Calculated properties

## CaCu4ZnGa2 [R-3m]
DFT-r2SCAN results
theoretical band gap E_g: 0.00 eV

## Mn2Fe3Ge [I41/amd]
DFT-r2SCAN results
occupation n_4p per Ge atom: 3.3
centre of gravity of the occupied Ge 4p states with respect to the Fermi energy: -4.57 eV

## AgZn2GaO4 [Ama2]
vdW-DF-cx results
remark: doubtful: it includes the strain energy of another functional's geometry
relative energy E_rel (reference: I-42m ordering): 44.15 meV/atom

## Ag2HfAs2O6 [C2/m]
DFT-r2SCAN results
formation energy per atom: -1.68 eV/atom

## K3AlAs2 [P-1], As vacancy, site 2i at 0.13 0.91 0.54
DFT-HSE06 results
remark: further charges may be stable
(3+/2+) thermodynamic transition level above the valence band edge: 0.23 eV
(3+/2+) thermodynamic transition level below the conduction band edge: 0.93 eV
(2+/+) thermodynamic transition level above the valence band edge: 0.58 eV
(2+/+) thermodynamic transition level below the conduction band edge: 0.57 eV
(+/0) thermodynamic transition level above the valence band edge: 1.12 eV
(+/0) thermodynamic transition level below the conduction band edge: 0.03 eV

## IrRh4 (110) surface [I4/m], 8.5 Å thick film
DFT (LDA) results
remark: doubtful: it includes the strain energy of another functional's geometry
surface energy: 3.42 J m-2

## BaMg5In2 [Immm]
DFT-r2SCAN results
remark: metallic, and in good metals electrons carry most of the heat
B/G ratio: 1.51
longitudinal speed of sound: 4.31 km/s
transverse acoustic velocity: 2.55 km/s
Debye-averaged speed of sound: 2.83 km/s
T_D: 278 K
lower limit of lattice thermal conductivity: 0.57 W m-1 K-1

## Mo (110) grown on Y2SiO5 (11-1)
r²SCAN+rVV10 results
minimum distance across the interface d_min: 2.08 Å
interface dipole Δ: 2.29 eV

## AuScSe2 [R-3m]
DFT-HSE06 results
theoretical band gap E_g: 1.54 eV

## Co5Al7 [Amm2]
GAM results
net magnetic moment μ: 0.31 Bohr magnetons per atom

## Ti(NH3)2(CH4)F4·H2O [P1], gap: G0W0
G0W0@r²SCAN results
theoretical G0W0 direct quasiparticle gap: 8.28 eV

## Mg4Ni3Ga2O10 [C2]
DFT-HSE06 results
theoretical band gap E_g: 4.61 eV

## Ca4SnS5 [I4], at 300 K
DFT-r2SCAN results
intragranular κ_lat along the a axis (grain size 100 nm): 2.9 W m-1 K-1
κ_L along b in a single 100 nm grain: 2.9 W m-1 K-1
intragranular κ_lat along the c axis (grain size 100 nm): 4.0 W m-1 K-1

## Ba2AgF6 [Cmce]
DFT-r2SCAN results
E_hull: 14 meV/atom
crystal binding energy relative to isolated atoms: 4.58 eV/atom
density: 5.61 g/cm3

## Mg6HgSe3Te4 [R3m]
r²SCAN+SOC results
theoretical direct band gap: 1.001 eV

## Hf2Ta2Al3 (11-23) surface [P6/mmm]
DFT-r2SCAN results
surface energy: 2.44 J m-2